DFT results

r2SCAN+U run on orthorhombic VCa2NaF8 in Cmmm, #65 finished: conventional cell volume = 346.6 Å³, number of formula units Z = 2